First-principles data

InTa2F11 in Ibam | DFT-r2SCAN | number of 5s electrons per indium atom in filled states: 1.9 | occupied In 5s band centre relative to the VBM: -0.34 eV | number of 5p electrons per indium atom in filled states: 0.3 | occupied In 5p band centre relative to the VBM: -5.19 eV | number of 5d electrons per tantalum atom in filled states: 2.0 | occupied Ta 5d band centre relative to the VBM: -6.25 eV
C10H12AgN7O3 in P-1 | r2SCAN+rVV10 | number of 4d electrons per silver atom in filled states: 9.8 | occupied Ag 4d band centre relative to the VBM: -2.18 eV | number of 2p electrons per carbon atom in filled states: 2.5 | occupied C 2p band centre relative to the VBM: -5.82 eV | number of 2p electrons per oxygen atom in filled states: 4.5 | occupied O 2p band centre relative to the VBM: -3.86 eV
zirconium palladium arsenide (ZrPd<sub>4</sub>As<sub>2</sub>) in P4<sub>2</sub>/mnm, #136 | DFT-r2SCAN | number of 4p electrons per arsenic atom in filled states: 3.6 | normalized first moment of the occupied As 4p projected density of states about E<sub>F</sub>: -4.68 eV
Hf<sub>4</sub>C<sub>2</sub>AsP in P-6m2, #187 | DFT-r2SCAN | number of 5d electrons per hafnium atom in filled states: 2.9 | number of 2p electrons per carbon atom in filled states: 3.4 | normalized first moment of the occupied C 2p projected density of states about E<sub>F</sub>: -3.43 eV | number of 4s electrons per arsenic atom in filled states: 1.5 | normalized first moment of the occupied As 4s projected density of states about E<sub>F</sub>: -11.31 eV | number of 4p electrons per arsenic atom in filled states: 3.8
SrYAuTe2S in Cmcm | r2SCAN+rVV10 | number of 4d electrons per yttrium atom in filled states: 1.9 | number of 5d electrons per gold atom in filled states: 9.7 | occupied Au 5d band centre relative to the VBM: -4.31 eV | number of 5s electrons per tellurium atom in filled states: 1.8 | occupied Te 5s band centre relative to the VBM: -11.13 eV | number of 5p electrons per tellurium atom in filled states: 4.8
Ti-Ni-Cu compound TiNiCu in Pnma, #62 | DFT-r2SCAN | number of 3d electrons per titanium atom in filled states: 3.0 | normalized first moment of the occupied Ti 3d projected density of states about E<sub>F</sub>: -2.28 eV | number of 3d electrons per nickel atom in filled states: 8.8 | normalized first moment of the occupied Ni 3d projected density of states about E<sub>F</sub>: -2.08 eV | number of 3d electrons per copper atom in filled states: 9.7 | normalized first moment of the occupied Cu 3d projected density of states about E<sub>F</sub>: -3.58 eV
Mg-Hf-Ga compound MgHf<sub>2</sub>Ga<sub>9</sub> in P4/mmm, #123 | DFT-r2SCAN | number of 5d electrons per hafnium atom in filled states: 3.3 | normalized first moment of the occupied Hf 5d projected density of states about E<sub>F</sub>: -3.04 eV | number of 4s electrons per gallium atom in filled states: 1.1 | normalized first moment of the occupied Ga 4s projected density of states about E<sub>F</sub>: -6.39 eV | number of 4p electrons per gallium atom in filled states: 2.1 | normalized first moment of the occupied Ga 4p projected density of states about E<sub>F</sub>: -4.21 eV
dysprosium cobalt germanide (Dy<sub>2</sub>CoGe<sub>2</sub>) in C2/m, #12 | DFT-r2SCAN | number of 4p electrons per germanium atom in filled states: 3.0 | normalized first moment of the occupied Ge 4p projected density of states about E<sub>F</sub>: -2.83 eV
copper gold silicide (CuAuSi<sub>2</sub>) in P2/m, #10 | DFT-r2SCAN | number of 3d electrons per copper atom in filled states: 9.7 | normalized first moment of the occupied Cu 3d projected density of states about E<sub>F</sub>: -3.67 eV | number of 5d electrons per gold atom in filled states: 9.6 | normalized first moment of the occupied Au 5d projected density of states about E<sub>F</sub>: -5.70 eV | number of 3p electrons per silicon atom in filled states: 3.0 | normalized first moment of the occupied Si 3p projected density of states about E<sub>F</sub>: -4.42 eV
BiTcO<sub>4</sub>F in C2/m, #12 | DFT-r2SCAN | number of 6s electrons per bismuth atom in filled states: 1.8 | occupied Bi 6s band centre relative to the VBM: -9.41 eV | number of 6p electrons per bismuth atom in filled states: 1.1 | occupied Bi 6p band centre relative to the VBM: -5.98 eV | number of 4d electrons per technetium atom in filled states: 4.4 | occupied Tc 4d band centre relative to the VBM: -5.96 eV
CaSbTe<sub>2</sub>F in P4/nmm, #129 | r2SCAN+rVV10 | number of 5p electrons per tellurium atom in filled states: 4.5 | normalized first moment of the occupied Te 5p projected density of states about E<sub>F</sub>: -2.47 eV | number of 2p electrons per fluorine atom in filled states: 5.8 | normalized first moment of the occupied F 2p projected density of states about E<sub>F</sub>: -6.45 eV
Ge<sub>2</sub>(BF<sub>4</sub>)F<sub>3</sub> in Pnma, #62 | r2SCAN+rVV10 | number of 4s electrons per germanium atom in filled states: 1.7 | occupied Ge 4s band centre relative to the VBM: -3.45 eV | number of 4p electrons per germanium atom in filled states: 0.9 | occupied Ge 4p band centre relative to the VBM: -3.40 eV | number of 2p electrons per boron atom in filled states: 0.8 | occupied B 2p band centre relative to the VBM: -5.84 eV
CeCo2GeN in Cmcm | DFT-r2SCAN | number of 4s electrons per germanium atom in filled states: 1.4 | normalized first moment of the occupied Ge 4s projected density of states about E<sub>F</sub>: -9.42 eV | number of 4p electrons per germanium atom in filled states: 3.0 | normalized first moment of the occupied Ge 4p projected density of states about E<sub>F</sub>: -3.54 eV | number of 2p electrons per nitrogen atom in filled states: 4.0 | normalized first moment of the occupied N 2p projected density of states about E<sub>F</sub>: -4.56 eV
Rb2TaTe3 in P-1 | r2SCAN+rVV10 | number of 5p electrons per tellurium atom in filled states: 4.7 | occupied Te 5p band centre relative to the VBM: -2.14 eV
Nb-W-Ir compound NbWIr<sub>2</sub> in Pmmm, #47 | DFT-r2SCAN | number of 4d electrons per niobium atom in filled states: 4.2 | normalized first moment of the occupied Nb 4d projected density of states about E<sub>F</sub>: -2.76 eV | number of 5d electrons per tungsten atom in filled states: 4.9 | normalized first moment of the occupied W 5d projected density of states about E<sub>F</sub>: -3.01 eV | number of 5d electrons per iridium atom in filled states: 7.8 | normalized first moment of the occupied Ir 5d projected density of states about E<sub>F</sub>: -3.37 eV
Y-Mn-Al compound Y<sub>2</sub>Mn<sub>3</sub>Al<sub>9</sub> in Cmcm, #63 | DFT-r2SCAN | number of 4d electrons per yttrium atom in filled states: 2.4 | normalized first moment of the occupied Y 4d projected density of states about E<sub>F</sub>: -2.40 eV | number of 3d electrons per manganese atom in filled states: 5.8 | normalized first moment of the occupied Mn 3d projected density of states about E<sub>F</sub>: -2.72 eV | number of 3p electrons per aluminum atom in filled states: 2.2 | normalized first moment of the occupied Al 3p projected density of states about E<sub>F</sub>: -3.48 eV